DFT results

Formula; Space group; Theory; Remark; Result
Co2NiCu2; I4mm; PBEsol+DMFT; -; electronic specific-heat coefficient γ 91.05 mJ/(mol K²)
Cs2ZrCl4F2; C2/m; a learned potential, harmonic, on a structure that the potential relaxed and DFT didn't; -; "MLIP ratio of the top to the bottom of the first phonon gap (1 if gapless) 1.07; zero-point energy from a machine-learned potential 30.5 meV/atom; MLIP vibrational entropy S_vib at 298 K 360.0 J/(mol K)"
samarium nickel antimonide SmNi2Sb2; No. 139; PBEsol+DMFT; not the ground state; electronic specific-heat coefficient γ 4.780 mJ/(mol K²)
strontium zinc germanide Sr3ZnGe2; No. 62; r²SCAN; -; "distance to the convex hull 47 meV/atom; cohesive energy (E_coh) 3.03 eV/atom; Fermi-level density of states 0.32 per eV per atom; band-structure Sommerfeld coefficient γ_band 4.50 mJ/(mol K²); mass density 4.39 g/cm³"